Calculated properties

- hafnium selenide (Hf5Se4) [I4/m]: PBEsol unit cell volume (Z = 2) 369.9 Å³, volume per atom 20.55 Å³
- AuZn3 [Pm-3m]: PET-OMAD-S (machine-learned potential) unit cell volume (Z = 1) 58.09 Å³
- Ti-W compound TiW3 [Cmcm]: PBEsol unit cell volume (Z = 4) 248.3 Å³, volume per atom 15.52 Å³
- lithium lead fluoride (LiPbF3) [R3m]: r²SCAN unit cell volume (hexagonal axes, 15 atoms) 183.3 Å³
- cobalt oxide (Co2O3) [R-3c]: PBE unit cell volume (hexagonal axes, 30 atoms) 259.9 Å³
- Na3LiAgCl3Br2 [Imm2]: PBEsol unit cell volume 438.3 Å³, number of atoms in the cell 20
- BaSrZrSnO6 [F-43m]: MACE-MPA-0 (machine-learned potential) unit cell volume 585.4 Å³, number of formula units Z 4, volume per atom 14.64 Å³
- palladium gallium silicide (Pd4Ga3Si) [R3]: PET-MAD-S 1.6 (machine-learned potential) unit cell volume (hexagonal axes, 24 atoms) 348.1 Å³, volume per atom 14.50 Å³